DFT results

Task: estimate the r²SCAN result for Ga4NiCa (space group Cmcm).
Answer: resistivity × MFP, worst axis 21.2 ×10⁻¹⁶ Ω m²

Q: What does HSE give for CuGeAsTe (space group R3m)?
A: The density of states within about 0.4 eV of the Fermi energy is 0.190 states/eV per atom.

Q: What does r²SCAN give for Be7Ti3Si2 (space group R3m)?
A: The maximum atomic magnetic moment μ_max is 0.29 μB, the saturation magnetic polarisation Js is 0.00 T, the magnitude of the spin polarisation P at the Fermi energy is 0.00 % and the energy of the lowest non-ferromagnetic order relative to the ferromagnetic state is -7.2 meV per magnetic atom.

Q: What does HSE give for Sr3P2 (space group Ia-3)?
A: The theoretical direct gap Eg^dir is 2.07 eV and the theoretical energy gap including spin-orbit interaction is 2.02 eV.